Calculated properties

compound & symmetry & method & result \\
\hline
YPd4P2 & Cmmm, orthorhombic & r2SCAN & energy above the hull (EAH) 40 meV atom⁻¹; cohesive energy (E_coh) 4.78 eV per atom; density of states at the Fermi level 0.36 per eV per atom; Sommerfeld parameter γ from the bare DOS at EF 6.02 mJ/(mol K²); D_calc 8.56 g/cm³ \\
ZrVCo2 & Pnma, orthorhombic & r2SCAN & energy above the hull (EAH) 166 meV atom⁻¹; cohesive energy (E_coh) 5.02 eV per atom; density of states at the Fermi level 0.70 per eV per atom; Sommerfeld parameter γ from the bare DOS at EF 6.60 mJ/(mol K²); D_calc 7.76 g/cm³ \\
La8IrSn2 & C2/m, monoclinic & r2SCAN & energy above the hull (EAH) 64 meV atom⁻¹; cohesive energy (E_coh) 4.65 eV per atom; density of states at the Fermi level 1.03 per eV per atom; Sommerfeld parameter γ from the bare DOS at EF 26.7 mJ/(mol K²); D_calc 7.25 g/cm³; formation energy per atom including spin-orbit coupling -0.551 eV per atom \\
Pt2TeS6 & P-31m & r²SCAN+rVV10 & energy above the hull (EAH) 97 meV atom⁻¹; cohesive energy (E_coh) 3.89 eV per atom; density of states at the Fermi level 0.07 per eV per atom; Sommerfeld parameter γ from the bare DOS at EF 1.62 mJ/(mol K²); D_calc 6.20 g/cm³; formation energy per atom including spin-orbit coupling -0.197 eV per atom \\
CaYNi & C2/m, monoclinic & r2SCAN & energy above the hull (EAH) 87 meV atom⁻¹; cohesive energy (E_coh) 3.78 eV per atom; density of states at the Fermi level 0.79 per eV per atom; Sommerfeld parameter γ from the bare DOS at EF 5.61 mJ/(mol K²); D_calc 3.84 g/cm³ \\
SnSiTe3 & P-31m, trigonal & r²SCAN+rVV10 & energy above the hull (EAH) 0.0 meV atom⁻¹; cohesive energy (E_coh) 3.35 eV per atom; density of states at the Fermi level 0.40 per eV per atom; Sommerfeld parameter γ from the bare DOS at EF 4.75 mJ/(mol K²); D_calc 5.59 g/cm³; formation energy per atom including spin-orbit coupling -0.185 eV per atom \\
La7Ir2Te2 & Imm2, orthorhombic & r2SCAN & energy above the hull (EAH) 57 meV atom⁻¹; cohesive energy (E_coh) 5.21 eV per atom; density of states at the Fermi level 0.68 per eV per atom; Sommerfeld parameter γ from the bare DOS at EF 17.5 mJ/(mol K²); D_calc 7.69 g/cm³; formation energy per atom including spin-orbit coupling -0.988 eV per atom \\
SrCa2Zn4 & Immm, orthorhombic & r2SCAN & energy above the hull (EAH) 28 meV atom⁻¹; cohesive energy (E_coh) 1.94 eV per atom; density of states at the Fermi level 0.84 per eV per atom; Sommerfeld parameter γ from the bare DOS at EF 13.79 mJ/(mol K²); D_calc 3.96 g/cm³ \\